First-principles data

1. InAl4Sb3As2 (space group No. 119): PET-OMAD-S (machine-learned potential) minimum optical phonon frequency ω_min at the Γ point (imaginary modes negative) 48.25 cm^-1
2. CoNi3 (space group No. 129): r2SCAN minimum optical phonon frequency ω_min at the Γ point (imaginary modes negative) 89.32 cm^-1
3. HfTi2Al4 (space group No. 139): PET-MAD-S 1.6 (machine-learned potential) minimum optical phonon frequency ω_min at the Γ point (imaginary modes negative) 118.1 cm^-1
4. VPd2Ni (space group No. 123), constrained to the VPd2Au lattice: SevenNet-l3i5 (machine-learned potential) minimum optical phonon frequency ω_min at the Γ point (imaginary modes negative) 53.51 cm^-1
5. kesterite Li2CuPS4: PET-OMAD-S (machine-learned potential) minimum optical phonon frequency ω_min at the Γ point (imaginary modes negative) 83.24 cm^-1
6. HgZn4Se2Te3 (space group No. 160): r2SCAN minimum optical phonon frequency ω_min at the Γ point (imaginary modes negative) 22.25 cm^-1
7. LaCoO3 (space group No. 74), constrained to the LaAlO3 lattice: PBEsol minimum optical phonon frequency ω_min at the Γ point (imaginary modes negative) 64.05 cm^-1
8. Cu3AsS4 (space group No. 121), uniaxial strain ∥ [100]: +3%: PBEsol minimum optical phonon frequency ω_min at the Γ point (imaginary modes negative) 73.83 cm^-1